Simulation summary

At the r2SCAN+U level, Cr1 F5 Ga1 [Immm] shows a shortest Ga–F distance of 1.87 Å and a shortest Cr–F distance of 1.94 Å.
According to r2SCAN+rVV10, AgTlAt2 [I4/mcm] has a shortest Ag–At distance of 2.95 Å and a shortest Tl–At distance of 3.66 Å.
At the r2SCAN level, Ag3 H1 S2 [R-3m] shows a shortest H–S distance of 1.61 Å and a shortest Ag–S distance of 2.36 Å.
At the r2SCAN level, Ge1 Mg1 O4 Zn1 [P4122] shows a shortest Ge–O distance of 1.86 Å, a shortest Zn–O distance of 1.96 Å and a shortest Mg–O distance of 2.03 Å.
According to r2SCAN, SrCaZnAl [F-43m] has a shortest Ca–Zn distance of 3.31 Å, a shortest Sr–Al distance of 3.31 Å and a shortest Sr–Zn distance of 3.31 Å.
At the r2SCAN level, Au4 Ge2 Sr1 [C2/m] shows a shortest Au–Ge distance of 2.56 Å and a shortest Sr–Au distance of 3.22 Å.
At the r2SCAN level, Ni1 Rh2 Sb1 [P4/mmm] shows a shortest Rh–Ni distance of 2.71 Å and a shortest Rh–Sb distance of 2.71 Å.
At the r2SCAN level, Sr2Pt3Si5 [Ibam] shows a shortest Pt–Si distance of 2.46 Å and a shortest Sr–Si distance of 3.11 Å.
According to r2SCAN, Co3 In2 V1 [P4/mmm] has a shortest V–Co distance of 2.49 Å and a shortest Co–In distance of 2.68 Å.
At the r2SCAN+rVV10 level, Gd1 Li1 Pb1 Se3 [C2/m] shows a shortest Li–Se distance of 2.62 Å, a shortest Gd–Se distance of 2.85 Å and a shortest Pb–Se distance of 3.06 Å.
At the r2SCAN level, TiPt5As [P4/mmm] shows a shortest Pt–As distance of 2.57 Å, a minimum Pt–Pt interatomic distance of 2.76 Å and a shortest Ti–Pt distance of 2.76 Å.
At the r2SCAN level, La2 O5 Sc2 [Imma] shows a shortest Sc–O distance of 2.04 Å and a shortest La–O distance of 2.38 Å.